With r2SCAN meta-GGA, we obtain for the (101) HoScS3 surface [Pnma] a surface energy per unit area of 0.8 J m⁻².
With r²SCAN+rVV10, we obtain for the (310) surface of In4Te [I4/m] (remark: perhaps lowered by a distortion) a surface energy per unit area of 0.4 J m⁻².
Calculations on the (30-1) ScBO3 surface [P21/c] with r2SCAN meta-GGA yield a surface energy per unit area of 1.0 J m⁻².
With r2SCAN meta-GGA, we obtain for the (001) surface of SrAg9Al2 [I41/amd] a surface energy per unit area of 1.0 J m⁻².
With r²SCAN+rVV10, we obtain for the (110) Ti4RhAg surface [P4/mmm] (film thickness 6.4 Å) a surface energy per unit area of 2.4 J m⁻².
Calculations on the (0001) Eu2PI surface [R-3m] (terminated by a half-occupied layer of I over Eu) with r²SCAN+rVV10 yield a surface energy per unit area of 0.6 J m⁻².
With r2SCAN meta-GGA, we obtain for the (11-20) Ni3Be2Si2 surface [R3m] (NSP calculation) a surface energy per unit area of 1.8 J m⁻².
With r2SCAN meta-GGA, we obtain for the (001) CaBi2O4 surface [C2/m] (terminated by O over Bi) a surface energy per unit area of 0.3 J m⁻².